{"compound": "In2TeCl", "space_group": "Pmmn, no. 59", "method": "r2SCAN+rVV10", "reflectivity at 450 nm [%]": 36, "reflectivity at 550 nm [%]": 39, "reflectivity at 633 nm [%]": 38, "reflectivity at 650 nm [%]": 37}
{"compound": "YPt2Ge2", "space_group": "C2/m", "method": "r2SCAN", "ε2^inter(3 eV)": 12, "ε2^inter(5 eV)": 8.6}
{"compound": "MgCu47Sn16", "space_group": "Cm", "method": "r2SCAN", "magnetization M [Bohr magnetons per atom]": 0.00}
{"compound": "TlAgPuCl6", "space_group": "P-31c, no. 163", "method": "r2SCAN+U", "energy above the convex hull [meV atom⁻¹]": 20, "ρ_calc [g/cc]": 4.41}
{"compound": "Nb3SeBr7", "space_group": "P3m1, no. 156", "system": "at 600 K", "method": "r2SCAN+rVV10", "median speed of heat-carrying phonons along the lowest-κ direction [km/s]": 1.2, "median phonon scattering time for heat-carrying modes in the direction of poorest heat conduction [ps]": 14}
{"compound": "TiCr2B4", "space_group": "Immm, no. 71", "method": "r2SCAN", "ρ_calc [g/cc]": 5.43}
{"compound": "Sc2CrCo3", "space_group": "P63/mmc, no. 194", "method": "r2SCAN", "remark": "metallic, and in good metals electrons carry most of the heat", "bulk/shear modulus ratio": 3.40, "speed of sound (longitudinal) [km/s]": 5.03, "shear sound velocity [km/s]": 2.31, "Debye-averaged speed of sound [km/s]": 2.61, "T_Debye [K]": 318, "theoretical minimum κL [W/m·K]": 0.90}
{"compound": "BaAgIn4", "space_group": "Cmcm, no. 63", "method": "r2SCAN", "N_5d(EF) of Ba in states/(eV·Ba atom)": 0.35, "N_4d(EF) of Ag in states/(eV·Ag atom)": 0.048, "N_5s(EF) of In in states/(eV·In atom)": 0.081, "N_5p(EF) of In in states/(eV·In atom)": 0.27}
{"compound": "Bi2MgPdO6", "space_group": "P21/c, no. 14", "method": "r2SCAN", "mass-specific isochoric heat capacity at 298 K [J/g·K]": 0.312}
{"compound": "Ir2Al8Si", "space_group": "C2/m, no. 12", "method": "r2SCAN", "ε2^inter(0.5 eV)": 35, "ε2^inter(0.75 eV)": 25, "ε2^inter(1 eV)": 17, "ε2^inter(1.25 eV)": 17, "ε2^inter(1.5 eV)": 21, "ε2^inter(2 eV)": 24}
{"compound": "TiFeOs2Al2", "space_group": "Cmmm", "method": "r2SCAN", "magnetization M [Bohr magnetons per atom]": 0.00}
{"compound": "Na2Ir(OH)6", "space_group": "P-1", "method": "r2SCAN+rVV10", "EFG tensor eigenvalue Vzz for Na [×10²¹ V/m²]": 0.53, "asymmetry parameter η of the Na EFG tensor": 0.19, "magnitude of the Na quadrupole coupling constant [MHz]": 1.34, "highest-frequency Na NQR line [MHz]": 0.674}
{"compound": "K2LaBiTe4", "space_group": "P2/m, no. 10", "method": "r2SCAN+rVV10", "root-mean-square displacement of K along one axis at 298 K [angstrom]": 0.146, "root-mean-square displacement of La along one axis at 298 K [angstrom]": 0.112, "root-mean-square displacement of Bi along one axis at 298 K [angstrom]": 0.126, "root-mean-square displacement of Te along one axis at 298 K [angstrom]": 0.114}
{"compound": "W2SeS3", "space_group": "P-6m2, no. 187", "method": "r2SCAN+SOC", "remark": "The undoped crystal's own electrons and holes change the coefficient by 10 μV/K or more up to 10¹⁸ per cm³ at 900 K, and the second set's often at heavier doping and lower temperature too. Those values hang on the gap, and on giving electrons and holes the same relaxation time. r2SCAN usually makes a gap too narrow. HSE06 gives these bands a gap of 1.14 eV", "undoped electrical conductivity over relaxation time at 600 K [×10¹⁸ per Ω m s]": 0.0015, "undoped electrical conductivity over relaxation time at 900 K [×10¹⁸ per Ω m s]": 0.045}
{"compound": "Hf3GeO8", "space_group": "I-42m, no. 121", "system": "Ag_i", "method": "r2SCAN, against HSE06's band edges", "donor transition level below the conduction band minimum [eV]": 1.89, "acceptor ionization energy ΔEA from the valence band edge [eV]": 4.50, "energy separation between the deepest defect level and the nearest band edge [eV]": 1.89}
{"compound": "Bi2InS4I", "space_group": "C2/m, no. 12", "system": "-3% biaxial strain in the (001) plane", "method": "HSE06", "computed electronic band gap [eV]": 2.09}
{"compound": "Li3O", "space_group": "Pmmn, no. 59", "system": "no spin", "method": "r2SCAN", "formation enthalpy [eV per atom]": -1.47}
{"compound": "Zr4TiC5", "space_group": "R-3m, no. 166", "method": "r2SCAN+SOC", "electronic density of states near the Fermi level (within about 0.4 eV) [states/eV per atom]": 0.143}
{"compound": "double perovskite Ca2FeMoO6", "method": "r2SCAN+U", "bulk modulus K [GPa]": 149}
{"compound": "Cs2PbCl2At2", "space_group": "I4/mmm, no. 139", "system": "at 6 GPa", "method": "HSE06", "lowest q = 0 optical phonon frequency ν_opt (minus sign if imaginary) [1/cm]": 22.73}
{"compound": "La2PdPtZn4", "space_group": "Amm2, no. 38", "system": "(001) surface, top layer La, then 2 Zn and Pd", "method": "r2SCAN", "work function Φ [eV]": 2.55}
{"compound": "Mn3Al2Si3O12", "space_group": "Ia-3d", "expt.": "bulk modulus = 174.2 GPa (spessartine)", "method": "r2SCANh", "bulk modulus K [GPa]": 183}
{"compound": "rhombohedral Bi2Se3", "space_group": "R-3m", "system": "-1.5% uniaxial strain along [1-100]", "method": "HSE06+D3", "avg. transverse strain εT [%]": 0.476}
{"compound": "amorphous Ta56Y44 oxide", "method": "r2SCAN", "remark": "a learned potential made the glass", "static dielectric constant": 17.8}
{"compound": "SrYAgS3", "space_group": "C2/m, no. 12", "method": "r2SCAN", "high-frequency dielectric constant": 5.97, "ionic dielectric constant": 10.8, "refractive index (RI)": 2.44, "Δn": 0.041, "sub-bandgap reflectance": 0.176, "electronic contribution to the polarizability [Å³ per formula unit]": 20.8}
{"compound": "CaNb2O4", "space_group": "Pbcm, no. 57", "system": "temperature: 300", "method": "HSE06", "κL,c (300 K, BTE, HSE06) [W/m·K]": 31.98}
{"compound": "Sc2Co4Ga3", "space_group": "C2/m, no. 12", "method": "r2SCAN", "first-neighbor distance r(Co–Co) [angstrom]": 2.38, "shortest Co–Ga distance [angstrom]": 2.41, "shortest Sc–Co distance [angstrom]": 2.54}
{"compound": "SrTaIr", "space_group": "P4/nmm, no. 129", "system": "(100) surface, 6.8 Å film", "method": "vdW-DF2", "electronic density of states near the Fermi level (within about 0.2 eV) [states/eV per atom]": 1.325}
{"compound": "Heusler TiCo2Al", "space_group": "Fm-3m", "method": "MACE-MPA-0 (machine-learned potential)", "isotropic shear modulus μ (Hill approximation) [GPa]": 95.38, "Hill-averaged Young's modulus [GPa]": 246.2, "elastic tensor component C11 [GPa]": 280.9, "elastic tensor component C12 [GPa]": 153.3, "elastic tensor component C44 [GPa]": 124.9, "isotropic Poisson ratio (VRH)": 0.290}
{"compound": "SrBi(CO3)2", "space_group": "C2/c, no. 15", "method": "r2SCAN", "ρ_calc [g/cc]": 5.14}
{"compound": "BaHgBr6", "space_group": "P2/m, no. 10", "method": "r2SCAN+rVV10", "formation enthalpy [eV per atom]": -1.09}
{"compound": "Cr5Ge3", "space_group": "I4/mcm, no. 140", "method": "r2SCAN", "root-mean-square displacement of Cr along one axis at 0 K [angstrom]": 0.048, "root-mean-square displacement of Ge along one axis at 0 K [angstrom]": 0.041}